DFT results

Calculations on Ho5Ir2 [C2/c] with DFT (r2SCAN) yield a bulk modulus K of 76 GPa.
With DFT (r2SCAN), we obtain for Y2MgRhO6 [P21/c] a bulk modulus K of 179 GPa.
With DFT (r2SCAN), we obtain for CuGaTi2O6 [C2/m] a bulk modulus K of 65 GPa.
With DFT (r2SCAN), we obtain for FeCoRuGa [F-43m] a bulk modulus K of 212 GPa.
With DFT (r2SCAN), we obtain for Sr3Rh2Cu [R-3c] a bulk modulus K of 49 GPa.
Calculations on Y3Ni2Cu3 [P-62m] with MACE-MPA-0 (machine-learned potential) yield a bulk modulus K of 72 GPa.
Calculations on Os2Be2Al [P4/mbm] with DFT (r2SCAN) yield a bulk modulus K of 249 GPa.
Calculations on Ba2FeRh4B4 [Fmmm] with DFT (r2SCAN) yield a bulk modulus K of 130 GPa.
Calculations on TlPtSbO6 [P312] with MACE-MPA-0 (machine-learned potential) yield a bulk modulus K of 92 GPa.
Calculations on NaLuPd6O8 [Pm-3] with DFT (r2SCAN) yield a bulk modulus K of 182 GPa.
Calculations on C9H6O [P212121] with r2SCAN+rVV10 yield a bulk modulus K of 13 GPa.
Calculations on Li2LuYFe2H12 [I-42d] with DFT (PBEsol) yield a bulk modulus K of 81 GPa.
Calculations on Pd7Zn [Fm-3m] with DFT (r2SCAN) yield a bulk modulus K of 179 GPa.
With DFT (r2SCAN), we obtain for FrOCN [Ima2] a bulk modulus K of 18 GPa.
With r2SCAN+rVV10, we obtain for AgGa3 [P4/mmm] a bulk modulus K of 77 GPa.
With DFT (r2SCAN), we obtain for YRhGa [Pnma] a bulk modulus K of 118 GPa.
Calculations on Ti5In3 [Cmmm] with DFT (r2SCAN) yield a bulk modulus K of 108 GPa.
With DFT (r2SCAN), we obtain for Ti8MnCu3 [P4/mmm] a bulk modulus K of 119 GPa.
Calculations on Ti5Fe3 [P4/mmm] with DFT (r2SCAN) yield a bulk modulus K of 161 GPa.
With DFT (PBEsol), we obtain for Pt a bulk modulus K of 290 GPa. As measured, it has a bulk modulus of 282.7 GPa (fcc, 298 K, derived from single-crystal elastic constants).
With DFT (PBEsol), we obtain for Na2TeF6 [P-31m] a bulk modulus K of 39 GPa.
With r2SCAN+rVV10, we obtain for chalconatronite (Na2Cu(CO3)2·3H2O) a bulk modulus K of 39 GPa.
With r2SCAN+rVV10, we obtain for AgAuTe2S2 [P2/c] a bulk modulus K of 44 GPa.
Calculations on Pd5CuAs [P4/mmm] with DFT (r2SCAN) yield a bulk modulus K of 166 GPa.
With r2SCAN+U, we obtain for Fe(SO4)2 [P1] a bulk modulus K of 32 GPa.
With r2SCAN+rVV10, we obtain for KBr [Pm-3m] a bulk modulus K of 21 GPa. Experiment gives KBr (Pm-3m) a bulk modulus of 17 GPa (CsCl structure, high-pressure phase, equation-of-state fit extrapolated to zero pressure, high-pressure X-ray diffraction).
Calculations on TaNi2 [I4/mmm] with DFT (r2SCAN) yield a bulk modulus K of 235 GPa.
With PET-OMat-S (machine-learned potential), we obtain for Zn2RhAl3 [R-3m] (at 10 GPa) a bulk modulus K of 142 GPa.
Calculations on TiAg [P4/mmm] with SG4 yield a bulk modulus K of 126 GPa.
With DFT (r2SCAN), we obtain for Cs3AuO [P63/mmc] a bulk modulus K of 11 GPa.
Calculations on Sc3InSe6 [R3] with DFT (r2SCAN) yield a bulk modulus K of 70 GPa.
Calculations on RuCoAg2Al6 [P3m1] with DFT (PBEsol) yield a bulk modulus K of 128 GPa.